Formula & Symmetry & Functional & Remark & Result \\
\hline
LuAcNa2Te4 & P2/m & MN15 & - & theoretical electronic band gap 3.22 eV \\
WCdInF6 & P312 & r2SCAN meta-GGA & doubtful: the cells may be in different spin or electronic states, so their differences needn't come from the stated change; without LO-TO splitting & ω_max(Γ) 609 cm^-1 \\